Compound & Symmetry & Theory & Vibrational Helmholtz energy A_vib at 50 K [meV per atom] & Vibrational Helmholtz energy A_vib at 100 K [meV per atom] & Vibrational Helmholtz energy A_vib at 200 K [meV per atom] & Vibrational Helmholtz energy A_vib at 298 K [meV per atom] & Vibrational Helmholtz energy A_vib at 600 K [meV per atom] & Vibrational Helmholtz energy A_vib at 1000 K [meV per atom] \\
\hline
KFeMo2O8 & C2/c & r2SCAN+U & 67 & 64 & 51 & 31 & -69 & -255 \\
rhombohedral RuAgCa2O6 & R3 & DFT-r2SCAN & 58 & 56 & 46 & 27 & -67 & -248 \\